Calculated properties

K₂NaPu₃O₁₂ (No. 166) by DFT (r2SCAN) → μ<sub>0M</sub> 0.040 T